Computed values

DFT (r2SCAN) run on Zr2(CN2)N2 (P-3m1, trigonal) finished: unit-cell volume = 87.92 Å³, number of atoms in the cell = 7
r2SCAN+D4 run on WSeF4 (I4mm) finished: unit cell volume = 236.5 Å³, number of atoms in the cell = 12
DFT (r2SCAN) run on Li2WO4 (lithium tungstate) (P2/c, monoclinic) finished: unit cell volume (14 atoms) = 147.3 Å³
DFT (r2SCAN) run on SrCu3 (R-3m, rhombohedral) finished: unit cell volume (hexagonal axes) = 237.8 Å³, number of atoms in the cell = 12
hybrid DFT (HSE06) run on PtPd2Ga (P4/mmm, tetragonal) finished: cell volume V = 58.90 Å³, number of formula units Z = 1
DFT (r2SCAN) run on Ag2BiO3 (Pnn2, orthorhombic) finished: unit cell volume (24 atoms) = 365.8 Å³
DFT (r2SCAN) run on AlGe5 (Cmmm) finished: cell volume V (Z = 24) = 3168 Å³
DFT (LDA) run on tetragonal bismuth oxide bromide (P4/nmm, tetragonal) finished: conventional cell volume (Z = 2) = 118.9 Å³, volume per atom = 19.81 Å³
HISS run on MnGa4 (Im-3m, cubic) finished: unit-cell volume = 182.5 Å³, number of atoms in the cell = 10
DFT (LDA) run on Mg2IrCu3 (R-3m, rhombohedral) finished: cell volume V (hexagonal axes) = 251.0 Å³, number of formula units Z = 3, volume per atom = 13.94 Å³
SevenNet-0 (machine-learned potential) run on CsRbSnBrCl3I2 (C2) finished: cell volume V = 717.3 Å³, number of formula units Z = 2
DFT (r2SCAN) run on Ag3SO4F (P-43m, cubic) finished: unit-cell volume = 124.6 Å³, number of formula units Z = 1
DFT (r2SCAN) run on Ir2Sn2Sb (P63/mmc, hexagonal) finished: cell volume V = 207.3 Å³, number of formula units Z = 2
DFT (r2SCAN) run on LaZrSb (I4/mmm, tetragonal) finished: unit cell volume (Z = 4) = 339.6 Å³, volume per atom = 28.30 Å³
DFT (r2SCAN) run on CoAl2 (Fm-3m) finished: cell volume = 176.3 Å³, number of formula units Z = 4, volume per atom = 14.70 Å³
r2SCAN+U run on Pb3Fe2Te2O12 (Cc, monoclinic) finished: unit cell volume (76 atoms) = 1031 Å³